Calculated properties

Crystal & Space group & Functional & Result \\
\hline
tetragonal LaIrAuSn2 & P4/nmm & r2SCAN meta-GGA & absorption cross section per unit volume of a small sphere in water from 400 to 700 nm 20 μm²/μm³; absorption cross section per unit volume of a small sphere in water from 700 to 1350 nm 6.8 μm²/μm³ \\
orthorhombic Ni12ZnB5 & Immm & r2SCAN meta-GGA & Im ε_inter at ħω = 0.5 eV 116; Im ε_inter at ħω = 0.75 eV 84; Im ε_inter at ħω = 1 eV 50; Im ε_inter at ħω = 1.25 eV 37; Im ε_inter at ħω = 1.5 eV 31; Im ε_inter at ħω = 2 eV 22 \\
Li2MgMnBr6 & R3 & r2SCAN+U & average atomic basin volume of lithium from Bader analysis 3.9 Å³; average atomic basin volume of magnesium from Bader analysis 6.1 Å³; average atomic basin volume of manganese from Bader analysis 12.5 Å³; average atomic basin volume of bromine from Bader analysis 36.3 Å³ \\
HfZrGe2O8 & P-42m & mBJ & threshold energy for strong absorption (10 per micrometer) 5.254 eV; 589 nm reflectivity 12.23 %; refractive index at a wavelength of 589 nm 2.075; extinction coefficient at 589 nm 0.000; refractive index at a wavelength of 193 nm 2.620; extinction coefficient at 193 nm 0.478 \\